Simulation summary

Formula; Space group; Case; Method; Remark; Result
Ag₂Pu₂O₇ (silver plutonium oxide); C2/m; -; r2SCAN+U; -; volume 14.4 Å³ per atom
Hf₂SnSe₆ (hafnium tin selenide); C2/m; neutral native Se interstitial, 27-atom cell; rVV10; -; density of states within about 0.4 eV of the Fermi level 0.198 states/eV per atom
C₂₀H₂₈O₄; P1̄; -; HSE06+D3; doubtful; hole mass (harmonic mean over directions) 5.243 m_e
MgZn2Se3; Cc; -; AMSET (r2SCAN's bands fitted to HSE06's, with spin-orbit coupling); -; "mobility of holes at 300 K by AMSET 26.7 cm²/(V s); peak power factor with holes at 300 K by AMSET 15.2 μW/(cm K²); Seebeck coefficient with 10¹⁹ holes per cm³ at 300 K by AMSET 330 μV/K; peak figure of merit with holes at 300 K for an assumed lattice 0.32; mobility of holes at 300 K by AMSET along the second-best axis 25 cm²/(V s); rate at which polar phonons scatter holes in the pure crystal at 300 K 74.5 per ps"
amorphous Ho0.7Ta0.3O1.8 on GaN; -; -; r2SCAN with hybrid band edges; "a learned potential made the glass; 4f levels left out"; hole barrier 1.097 eV
Zn₂SnSiP₄; I4̄; -; HSE06 with spin–orbit coupling; -; "undoped conductivity over relaxation time (a, 900 K) 4.3e-05 ×10¹⁸ per Ω m s; undoped conductivity over relaxation time (c, 900 K) 4.8e-05 ×10¹⁸ per Ω m s"
BaSnS₃ (barium tin sulfide); C2/m; -; r²SCAN; -; formation energy -1.30 eV per atom
Ti₃InO (titanium indium oxide); Cmcm; -; r²SCAN; -; "highest phonon frequency 554 cm-1; mean phonon frequency 254 cm-1; Debye temperature of the mean phonon frequency 487 K; widest phonon gap 108 cm-1; zero point energy 47.2 meV/atom; isochoric specific heat at 298 K 0.394 J/(g K)"